* Zn2MnO4 [P4322]: r2SCAN+U modulus of rigidity 71.5 GPa, E-modulus 190 GPa, negative ratio of transverse to axial strain 0.33, mass density 5.74 g cm⁻³, bulk modulus B 184 GPa, A_U 0.45
* BaCaMgAs2 [Cmc21]: HSE06 electronic dielectric constant 7.95, n 2.82, optical birefringence 0.034, sub-bandgap reflectance 0.227, clamped-ion polarisability 23.3 Å³ per formula unit